PET-OMat-S (machine-learned potential) predicts that ordered BaMo0.5W0.5O4 (I-4) has a cell volume V of 421.4 Å³ and a number of atoms in the cell of 24.

r2SCAN predicts that BaTa2O6 (P-31m) has a volume of the conventional unit cell (9 atoms) of 141.2 Å³.

PET-OMat-S (machine-learned potential) gives Ti3Co2Cu3 (P-62m) a volume of the unit cell (8 atoms) of 107.8 Å³.

BEEF-vdW predicts that Fr2AgAu5S4 (P-1) has a unit-cell volume (12 atoms) of 416.0 Å³.

PBEsol predicts that Ba2GaSi3 (Pmm2) has a unit-cell volume of 149.5 Å³, a number of atoms in the cell of 6 and a volume per atom of 24.92 Å³.

rVV10 predicts that As4Se4I3Br (Cm) has a cell volume of 725.0 Å³ and a number of formula units Z of 2.

MACE-MPA-0 (machine-learned potential) predicts that Ti2MnCo (P4/mmm) has a cell volume (Z = 1) of 52.00 Å³.

HSE06 gives Na2SnZrSe4 (P2/m) a unit cell volume of 199.8 Å³ and a number of atoms in the cell of 8.

r2SCAN predicts that Ba6Mg5Ag (Cmmm) has a cell volume of 971.9 Å³ and a number of atoms in the cell of 24.

PBE predicts that ZrCS (C2/m) has a volume of the conventional unit cell of 183.1 Å³, a number of formula units Z of 4 and a volume per atom of 15.26 Å³.

PBEsol gives HgZn5Te6 (Cm) a volume of the unit cell of 694.4 Å³ and a number of formula units Z of 2.

HSE06 gives Zn4SSeTe2 (Amm2) a unit cell volume of 402.1 Å³, a number of formula units Z of 2 and a volume per atom of 25.13 Å³.

HSE06 gives Pd2InHf (P4/mmm) a unit-cell volume (4 atoms) of 72.75 Å³.

PET-OMAD-S (machine-learned potential) gives Al3P2Sb (P3m1) a volume of the conventional unit cell (Z = 1) of 138.1 Å³.

PBEsol predicts that Fe5Ge (P-3m1) has a volume of the unit cell of 66.79 Å³ and a number of atoms in the cell of 6.

r²SCAN+rVV10 predicts that GeNbS (P4/nmm) has a unit cell volume (6 atoms) of 97.32 Å³.